TiVO4 (space group Pnc2) was studied in r2SCAN, where its net magnetic moment per formula unit equals 1.00 μB. Within r2SCAN, CaSc2O4 (space group Pnma) is found to have a net magnetic moment per formula unit of 0.00 μB. Within r2SCAN+U, Ac2Al2VO7Br (space group P4bm) is found to have a net magnetic moment per formula unit of 0.00 μB. Ti2FeNi9 (space group P4/mmm) was studied in PBEsol, where its net magnetic moment per formula unit equals 4.78 μB. Mo2FeCo3Ga2 (space group Pn-3m) was studied in PBE (remark: another spin order may be lower), where its net magnetic moment per formula unit equals 4.77 μB. Within optB88-vdW, Mn3CuN (space group P-4m2) is found to have a net magnetic moment per formula unit of 0.00 μB. Within r2SCAN+rVV10, AuTlAs (space group Cmce) is found to have a net magnetic moment per formula unit of 0.00 μB. CuCo2O4 (space group Imma) was studied in r2SCAN (remark: other calculations of this phase find no net moment), where its net magnetic moment per formula unit equals 4.99 μB. Ce2TiAlO6 (space group P4/mmm) was studied in PBE (remark: another spin order may be lower), where its net magnetic moment per formula unit equals 3.02 μB. Cs2TeSe2 (space group Cmc21) was studied in r2SCAN+rVV10, where its net magnetic moment per formula unit equals 0.00 μB. MnCdAl2 (space group I4/mmm) was studied in HSE12s (remark: not the ground state), where its net magnetic moment per formula unit equals 4.18 μB. Within PBE+U, FeNiGe2O6 (space group C2/c) (remark: another spin order may be lower) is found to have a net magnetic moment per formula unit of 2.0 μB. Within r2SCAN+U, Cs3Rb2PuF9 (space group P-3m1) is found to have a net magnetic moment per formula unit of 4.00 μB. Cs2RuF8 (space group C2/m) was studied in r2SCAN, where its net magnetic moment per formula unit equals 4.00 μB. BaSnN2 (space group R-3m) was studied in r2SCAN+rVV10, where its net magnetic moment per formula unit equals 0.00 μB. Within LDA, CrPdAg2 (space group P4/mmm) (remark: another spin order may be lower) is found to have a net magnetic moment per formula unit of 4.29 μB.